Task: estimate the DFT (PBE) result for WCrO6 in P4mm (remark: doubtful).
Answer: cell volume (8 atoms) 113.3 Å³ and volume per atom 14.16 Å³

Q: What does DFT (PBEsol) give for Sc2TiRuAl2 in I4mm?
A: The cell volume is 404.2 Å³ and the number of atoms in the cell is 24.

Task: estimate the SevenNet-l3i5 (machine-learned potential) result for antifluorite dimagnesium stannide in Fm-3m.
Answer: cell volume (12 atoms) 316.3 Å³ and volume per atom 26.36 Å³

Task: estimate the HSE06 hybrid DFT result for BeZnCdTe3 in Cc.
Answer: cell volume 680.0 Å³ and number of formula units Z 4

Q: What does PBE+U give for RbNiMo2O8 in P-3m1?
A: The cell volume is 222.0 Å³ and the number of formula units Z is 1.

Task: estimate the vdW-DF2 result for tetragonal sodium tetrathiophosphate in P-421c.
Answer: cell volume (Z = 2) 360.3 Å³

Q: What does BEEF-vdW give for diphosphorus trioxide (P2O3) in R3m?
A: The cell volume (hexagonal axes) is 272.0 Å³ and the number of atoms in the cell is 15.

Q: What does r²SCAN0 give for InTe in Fm-3m?
A: The cell volume (Z = 4) is 238.4 Å³.

Q: What does r2SCAN meta-GGA give for K2NiF4-type Ca2SiO4 in I4/mmm?
A: The cell volume (Z = 2) is 148.0 Å³.

Task: estimate the r2SCAN meta-GGA result for Sr3Al2 in Cmmm.
Answer: cell volume (Z = 2) 384.4 Å³

Q: What does SevenNet-0 (machine-learned potential) give for LiSnAs in R-3m?
A: The cell volume (hexagonal axes, Z = 6) is 418.7 Å³.

Task: estimate the DFT (PBEsol) result for Au7Pb in Fm-3m.
Answer: cell volume 580.4 Å³, number of atoms in the cell 32 and volume per atom 18.14 Å³

Q: What does PET-MAD-S 1.6 (machine-learned potential) give for K2Pd3Te4 in Fmmm?
A: The cell volume (Z = 4) is 1090 Å³.

Task: estimate the MACE-MPA-0 (machine-learned potential) result for Cu2NiSe3 in P-6m2.
Answer: cell volume 235.8 Å³, number of formula units Z 2 and volume per atom 19.65 Å³

Task: estimate the PET-OMat-S (machine-learned potential) result for Sn3SSe2 in I4/mmm.
Answer: cell volume 322.4 Å³ and number of atoms in the cell 12

Task: estimate the MACE-MPA-0+D3(BJ) (machine-learned potential) result for Cd2Zn3Se3Te2 in R3m.
Answer: cell volume (hexagonal axes) 823.5 Å³, number of atoms in the cell 30 and volume per atom 27.45 Å³

Task: estimate the r2SCAN meta-GGA result for La2Mg4CuAu in Amm2.
Answer: cell volume 385.8 Å³ and number of formula units Z 2

Task: estimate the r²SCAN+rVV10 result for YAu4P2F in Cmmm.
Answer: cell volume 306.9 Å³ and number of atoms in the cell 16

Task: estimate the r2SCAN meta-GGA result for Ba2Si5N8 in Pmn21.
Answer: cell volume (30 atoms) 378.0 Å³ and volume per atom 12.60 Å³

Q: What does HSE06 hybrid DFT give for Ru2PtNiAl4 in P4mm?
A: The cell volume (Z = 1) is 104.8 Å³ and the volume per atom is 13.11 Å³.

Q: What does DFT (PBEsol) give for HfAu in Pmma?
A: The cell volume is 74.65 Å³ and the number of atoms in the cell is 4.

Task: estimate the r2SCAN meta-GGA result for Ru3O4 in P21/c.
Answer: cell volume 612.6 Å³ and number of formula units Z 8

Q: What does DFT (PBEsol) give for W4NbMoC6 in Cm?
A: The cell volume (Z = 2) is 250.7 Å³.

Q: What does r2SCAN meta-GGA give for UNiP2 in I4/mmm?
A: The cell volume (Z = 4) is 259.0 Å³.